## W₂LaNaSe₈ in I4̄
PBEsol results
unit cell volume (24 atoms): 655.8 Å³

## CuRh₂Mo in I4/mmm
HSE06 results
unit cell volume (Z = 2): 107.7 Å³

## wurtzite InP in P6₃mc
PBEsol results
unit cell volume (4 atoms): 101.6 Å³

## InAgCs₂Cl₆ double perovskite
PBEsol+D4 results
unit cell volume (40 atoms): 1096 Å³
volume per atom: 27.41 Å³

## HfSn2 in P6222
r2SCAN results
unit cell volume: 200.4 Å³
number of formula units Z: 3

## Se in C2/c
PET-OMAD-S+D3(BJ) (machine-learned potential) results
unit cell volume (8 atoms): 191.6 Å³

## KTaO3 in Pm-3m
revPBE results
unit cell volume (5 atoms): 66.30 Å³

## Zn₃Cd₅Se₈ in Cm
Stillinger-Weber (force field) results
unit cell volume: 823.9 Å³
number of formula units Z: 2
volume per atom: 25.75 Å³

## Sc₅Sb₄S in I4/mmm
r2SCAN results
unit cell volume: 479.8 Å³
number of atoms in the cell: 20
volume per atom: 23.99 Å³

## Ge3Si7 in Imm2
r²SCAN+rVV10 results
unit cell volume: 414.6 Å³
number of formula units Z: 2

## NbTi₄N₅ in R3̄m
r2SCAN results
unit cell volume (hexagonal axes, 60 atoms): 582.6 Å³

## ScGeS in P4/nmm
HISS results
unit cell volume: 107.9 Å³
number of formula units Z: 2
volume per atom: 17.98 Å³

## HgBeSe2 in I-42d
r²SCAN+rVV10 results
unit cell volume: 352.6 Å³
number of formula units Z: 4

## Cu3V2O8 in P-1
r2SCAN results
unit cell volume: 155.2 Å³
number of formula units Z: 1

## Pt₃Mo in P4/mmm
MS-PBEl results
unit cell volume (Z = 1): 59.60 Å³

## In₅P₂As₃ in I4̄m2
WC results
unit cell volume (20 atoms): 548.7 Å³
volume per atom: 27.43 Å³